{"compound": "Zn6Nb7", "space_group": "R-3m, #166", "method": "r2SCAN meta-GGA", "reflectivity for light of wavelength 450 nm [%]": 58, "reflectivity for light of wavelength 550 nm [%]": 59, "reflectivity for light of wavelength 633 nm [%]": 58, "reflectivity for light of wavelength 650 nm [%]": 59}
{"compound": "Cu15Mg2Y2", "space_group": "R-3m, #166", "method": "r2SCAN meta-GGA", "reflectivity for light of wavelength 450 nm [%]": 58, "reflectivity for light of wavelength 550 nm [%]": 65, "reflectivity for light of wavelength 633 nm [%]": 69, "reflectivity for light of wavelength 650 nm [%]": 72}
{"compound": "In3Au4Ag4", "space_group": "Immm, #71", "method": "r2SCAN meta-GGA", "reflectivity for light of wavelength 450 nm [%]": 70, "reflectivity for light of wavelength 550 nm [%]": 77, "reflectivity for light of wavelength 633 nm [%]": 85, "reflectivity for light of wavelength 650 nm [%]": 86}
{"compound": "Cu4PtMg", "space_group": "F-43m, #216", "method": "r2SCAN meta-GGA", "reflectivity for light of wavelength 450 nm [%]": 63, "reflectivity for light of wavelength 550 nm [%]": 63, "reflectivity for light of wavelength 633 nm [%]": 62, "reflectivity for light of wavelength 650 nm [%]": 62}
{"compound": "Ni4MgY", "space_group": "F-43m, #216", "method": "r2SCAN meta-GGA", "reflectivity for light of wavelength 450 nm [%]": 48, "reflectivity for light of wavelength 550 nm [%]": 59, "reflectivity for light of wavelength 633 nm [%]": 67, "reflectivity for light of wavelength 650 nm [%]": 68}
{"compound": "Mo2C", "space_group": "P-31m, #162", "method": "r2SCAN meta-GGA", "reflectivity for light of wavelength 450 nm [%]": 54, "reflectivity for light of wavelength 550 nm [%]": 55, "reflectivity for light of wavelength 633 nm [%]": 57, "reflectivity for light of wavelength 650 nm [%]": 57}
{"compound": "TiHfSc", "space_group": "P-6m2, #187", "method": "r2SCAN meta-GGA", "reflectivity for light of wavelength 450 nm [%]": 55, "reflectivity for light of wavelength 550 nm [%]": 57, "reflectivity for light of wavelength 633 nm [%]": 54, "reflectivity for light of wavelength 650 nm [%]": 53}
{"compound": "UGa3", "space_group": "Pm-3m", "method": "r2SCAN meta-GGA", "reflectivity for light of wavelength 450 nm [%]": 65, "reflectivity for light of wavelength 550 nm [%]": 61, "reflectivity for light of wavelength 633 nm [%]": 58, "reflectivity for light of wavelength 650 nm [%]": 57}
{"compound": "Ni4CuS8", "space_group": "F-43m, #216", "method": "r2SCAN meta-GGA", "reflectivity for light of wavelength 450 nm [%]": 46, "reflectivity for light of wavelength 550 nm [%]": 51, "reflectivity for light of wavelength 633 nm [%]": 51, "reflectivity for light of wavelength 650 nm [%]": 52}
{"compound": "Sn3RuLa5", "space_group": "P63/mcm, #193", "method": "r2SCAN meta-GGA", "reflectivity for light of wavelength 450 nm [%]": 50, "reflectivity for light of wavelength 550 nm [%]": 49, "reflectivity for light of wavelength 633 nm [%]": 49, "reflectivity for light of wavelength 650 nm [%]": 49}
{"compound": "SrZrZn4", "space_group": "P6/mmm", "method": "r2SCAN meta-GGA", "reflectivity for light of wavelength 450 nm [%]": 56, "reflectivity for light of wavelength 550 nm [%]": 53, "reflectivity for light of wavelength 633 nm [%]": 49, "reflectivity for light of wavelength 650 nm [%]": 49}
{"compound": "Ga2Rh4ScY", "space_group": "P4/mmm, #123", "method": "r2SCAN meta-GGA", "reflectivity for light of wavelength 450 nm [%]": 46, "reflectivity for light of wavelength 550 nm [%]": 39, "reflectivity for light of wavelength 633 nm [%]": 58, "reflectivity for light of wavelength 650 nm [%]": 59}